r2SCAN meta-GGA gives Ca$_3$Ga$_2$Si$_3$O$_{12}$ garnet (T/K = 300) an isotopically pure κ$_{ph}$ of 8.0 W/m·K, an isochoric heat capacity per unit volume of 2.65 MJ/(m³ K), an anharmonic phonon linewidth as a percentage of phonon frequency (weighted by heat capacity) of 1.1 and a force from third-order IFCs as % of that from second-order IFCs at classical thermal displacements of 13.